{"compound": "La₃AgGeTe₇", "space_group": "P6₃", "system": "at 600 K", "method": "r2SCAN+rVV10", "phonon frequency below which 50% of the heat is carried for a grain size of 100 nm [1/cm]": 27, "phonon frequency below which 90% of the heat is carried for a grain size of 100 nm [1/cm]": 71}
{"compound": "La₂Te₄O₁₁", "space_group": "C2/c", "system": "at 300 K", "method": "r2SCAN", "phonon frequency below which 50% of the heat is carried for a grain size of 100 nm [1/cm]": 45, "phonon frequency below which 90% of the heat is carried for a grain size of 100 nm [1/cm]": 232}
{"compound": "Na₂PbO₂ (sodium plumbite)", "space_group": "Pbcn", "system": "at 300 K", "method": "r2SCAN", "phonon frequency below which 50% of the heat is carried for a grain size of 100 nm [1/cm]": 34, "phonon frequency below which 90% of the heat is carried for a grain size of 100 nm [1/cm]": 302}